DFT results

Compound & Space group & System & Theory & Remark & Result & measured \\
\hline
Sc2(SeO3)(SeO4)(TeO3) & P21/c & at 300 K & r2SCAN & - & κ_lat 1.1 W m-1 K-1; kL (no isotope scattering) 1.1 W m-1 K-1; lattice contribution to the thermal conductivity with 100 nm grains 1.0 W m-1 K-1; lattice contribution to the thermal diffusivity 0.53 mm²/s; CV per unit volume 2.08 MJ/(m³ K); Cv-weighted anharmonic phonon linewidth as % of frequency 4.2 & - \\
trigonal InAl2N3 & P3m1, no. 156 & pressure: 4.5 GPa & r2SCAN & - & lowest optical phonon frequency at Γ (imaginary shown as negative) 109.3 1/cm; κl,avg (300 K) 93.95 W m-1 K-1; κL (⊥ c, 300 K) 116.7 W m-1 K-1; c-axis κ_lat at 300 K 48.57 W m-1 K-1; mean κ_lat of the monoisotopic crystal at T = 300 K 94.58 W m-1 K-1 & - \\
trigonal Sr2CuZnO2Se2 & P3m1, no. 156 & at a temperature of 300 K & r2SCAN & - & cubic anharmonic force as a percentage of the harmonic force at classical thermal displacements 24; percent of heat-carrying phonon scattering due to four-phonon processes 12; coherences' conductivity κC as a percentage of total lattice thermal conductivity 2 & - \\
tetragonal SrTe2 & I4/mcm, no. 140 & - & r2SCAN+rVV10 & - & rms vibrational amplitude of strontium in the c direction at 298 K 0.107 Å; u_rms of Sr perpendicular to c at 298 K 0.117 Å; rms vibrational amplitude of tellurium in the c direction at 298 K 0.121 Å; u_rms of Te perpendicular to c at 298 K 0.112 Å & - \\
rhombohedral KPrS2 & R-3m, no. 166 & at a temperature of 600 K & r2SCAN+rVV10 & - & median group velocity of heat-carrying phonons along the direction of lowest thermal conductivity 1.7 km/s; κ-weighted median phonon lifetime for transport along the least conductive direction 12 ps & - \\
cubic Ti5Ni8Ga3 & Pm-3m, no. 221 & - & PBEsol & - & formation energy -0.50 eV per atom & - \\
monoclinic C4HF3N2O & P21/c, no. 14 & - & HSE06 & - & calculated band-gap energy 4.18 eV & - \\
GaBr2 & R3c & - & r2SCAN+rVV10 & - & valence-band hole effective mass within the ab plane 3.5 m_0; hole effective mass along the c axis 1.4 m_0 & - \\
orthorhombic LiGe2N3 & Cmc21, no. 36 & - & r2SCAN & - & hole Fröhlich mass 2.5 m_0; Fröhlich effective mass for electrons 0.32 m_0 & - \\
tetragonal SrPt4B4 & I4/m, no. 87 & - & r2SCAN & - & PDOS(EF) of strontium 4d orbitals per eV per atom of Sr 0.18; PDOS(EF) of platinum 5d orbitals per eV per atom of Pt 0.17; PDOS(EF) of boron 2p orbitals per eV per atom of B 0.17 & - \\
triclinic Ca3MgFe2(CO3)6 & P-1, no. 2 & at a temperature of 300 K & r2SCAN+U & - & cubic anharmonic force as a percentage of the harmonic force at classical thermal displacements 13; percent of heat-carrying phonon scattering due to four-phonon processes 13 & - \\
pyrite-type SnO2 & Pa-3 & - & HSE06 & - & lattice parameter a 5.087 Å; density 7.606 g/cc; average nearest-neighbor distance 2.077 Å; shortest bond length from Sn to its first coordination sphere 2.077 Å; longest Sn–neighbour distance in the first coordination sphere 2.077 Å & SnO2 (tetragonal, P42/mnm): density = 7 g/cm³ \\
amorphous Ta₀.₅₇Hf₀.₂₉Al₀.₁₄O₂.₂₁ & - & - & r2SCAN+rVV10 & a learned potential made the glass; this method failed its lab check; its conductivities tend to be low & thermal conductivity at 300 K from Allen-Feldman theory 0.708 W m-1 K-1; thermal diffusivity D at T = 300 K 0.306 mm²/s & - \\
β-nickel oxalate & - & at a temperature of 600 K & r2SCAN+U & - & cubic anharmonic force as a percentage of the harmonic force at classical thermal displacements 17; percent of heat-carrying phonon scattering due to four-phonon processes 20; coherences' conductivity κC as a percentage of total lattice thermal conductivity 12 & - \\
clinoenstatite-type magnesium metagermanate & - & temperature: 300 & HSE06 & - & κL along the highest-κL direction (BTE, HSE06, 300 K) 15.85 W m-1 K-1; average lattice thermal conductivity without isotope scattering at 300 K from the Boltzmann transport equation using HSE06 11.11 W m-1 K-1; four-phonon scattering fraction for heat-carrying phonons at 300 K (BTE, HSE06) 3.8 %; phonon mean free path at 50% cumulative lattice thermal conductivity at 300 K (BTE, HSE06) 66.1 nm; aa component of the lattice thermal conductivity tensor at 300 K (phonon Boltzmann equation, DFT-HSE06) 9.12 W m-1 K-1; HSE06-BTE κl ∥ b at 300 K 8.26 W m-1 K-1 & - \\
CsPrS2 & R-3m & - & r2SCAN and r2SCAN+rVV10 & - & ion-clamped dielectric constant 4.65; ionic dielectric constant ε_ion 7.81; index of refraction 2.16; double refraction 0.183; electronic zero-frequency reflectivity R(0) 0.134; high-frequency polarizability α∞ 16.5 Å³ per formula unit & - \\